| Crystal | Symmetry | Method | Result |
|---|---|---|---|
| LiLaO₂ | P4/nmm, no. 129 | r2SCAN+rVV10 | unit-cell volume 103.6 Å³; number of formula units Z 2; volume per atom 12.95 Å³ |
| ordered Hf₀.₅Zr₀.₅CuGa | P3̄m1, no. 164 | r2SCAN+rVV10 | unit cell volume 96.42 Å³; number of atoms in the cell 6; volume per atom 16.07 Å³ |
| Pb₃STeSe | C2/m, no. 12 | r2SCANh | unit cell volume 722.2 Å³; number of formula units Z 4 |
| MgAg₅ | F4̄3m, no. 216 | HISS | cell volume (Z = 4) 466.5 Å³ |
| NH₄AmHP₃O₁₀ | P1̄, no. 2 | r2SCAN+rVV10 | unit cell volume 426.4 Å³; number of atoms in the cell 40 |
| HgSO₄ | I4₁/amd, no. 141 | r2SCANh | cell volume (24 atoms) 313.7 Å³ |
| FeCoAl₃ | P2/m, no. 10 | r2SCAN meta-GGA | unit cell volume (10 atoms) 125.4 Å³; volume per atom 12.54 Å³ |
| Ni2ScTe3 | P21/m | r2SCAN+rVV10 | cell volume V 286.8 Å³; number of atoms in the cell 12 |
| Ta₄NbV₂ | Cmmm, no. 65 | PET-OMAD-S (machine-learned potential) | volume of the unit cell (Z = 2) 230.9 Å³; volume per atom 16.49 Å³ |
| NbW₂Mo₃ | C2/m, no. 12 | PET-MAD-S 1.6 (machine-learned potential) | unit cell volume 193.8 Å³; number of formula units Z 2 |
| CoPd₄Ni₂Ag | P4mm, no. 99 | DFT (PBEsol) | cell volume V (Z = 1) 106.9 Å³; volume per atom 13.37 Å³ |
| In₂Te | C2/m, no. 12 | DFT (PBEsol) | volume of the unit cell 353.8 Å³; number of atoms in the cell 12 |
| Nb₃HfSi₂Sn₂ | P6̄m2, no. 187 | PET-OMat-S (machine-learned potential) | unit cell volume 319.2 Å³; number of atoms in the cell 16 |
| Er₅Ni₂Bi | I4/mcm, no. 140 | DFT (PBE) | cell volume (32 atoms) 778.2 Å³ |
| ordered AlAs₀.₅Sb₀.₅ | P4̄m2, no. 115 | DFT-LDA | cell volume 101.1 Å³; number of atoms in the cell 4 |
| Ta₂MoTc | Fm3̄m, no. 225 | r2SCAN meta-GGA | unit cell volume (Z = 4) 260.5 Å³; volume per atom 16.28 Å³ |
| stannite Cu₂CdGeS₄ | - | r2SCAN meta-GGA | unit-cell volume 316.6 Å³; number of formula units Z 2 |
| Ag₄SeTe | Pc, no. 7 | PET-OMat-S (machine-learned potential) | unit cell volume 268.1 Å³; number of formula units Z 2 |
| RbKBa₄O₅ | P2/m, no. 10 | r2SCAN+rVV10 | volume of the conventional unit cell 481.1 Å³; number of atoms in the cell 22 |
| YInP₂ | P4/mmm, no. 123 | rVV10 | unit cell volume 92.01 Å³; number of atoms in the cell 4 |
| RuPd3P5 | Cmc21 | r2SCAN+rVV10 | conventional cell volume 534.2 Å³; number of formula units Z 4; volume per atom 14.84 Å³ |
| Ti₅Ge₃ | P6₃/mcm, no. 193 | r2SCAN meta-GGA | cell volume 256.3 Å³; number of formula units Z 2 |
| β-Sn3N4 | P63/m | r2SCAN meta-GGA | unit cell volume (14 atoms) 233.6 Å³ |
| ordered K₀.₅Na₀.₅MnO₂ | C2/m, no. 12 | r2SCAN+rVV10 | cell volume (16 atoms) 185.8 Å³ |